DFT results

Co2Te in Cmcm; r2SCAN+rVV10; atomic volume: 17.9 Å3/atom
monoclinic LiLu2RuO6 in P2_1/c; HSE06; atomic volume: 11.0 Å3/atom
trigonal BaSrNi3 in P3m1; r2SCAN+rVV10; atomic volume: 25.9 Å3/atom
monoclinic Sn2Cd3STe4 in C2/m; r2SCAN; atomic volume: 28.4 Å3/atom
CsNiIrBr6 in P312; r2SCAN+U+rVV10; atomic volume: 33.2 Å3/atom
monoclinic In5As11O24 in C2; r2SCAN+rVV10; atomic volume: 13.9 Å3/atom
monoclinic Cu2Au2Ag in C2/c, biaxial ε_∥ = +1.5%, (001) plane; EAM (force field); atomic volume: 15.3 Å3/atom
rhombohedral CaIr3Sn7 in R-3c; r2SCAN; atomic volume: 21.4 Å3/atom